[r²SCAN+rVV10] Mg5Te4S (I-4m2, tetragonal): shear modulus of elasticity = 14 GPa, E-modulus = 38 GPa
[r²SCAN+rVV10] cubic TiW(110) [bcc (110)]/cubic SiGe(110) interface: shortest interfacial contact distance = 2.45 Å, interface dipole = -0.25 eV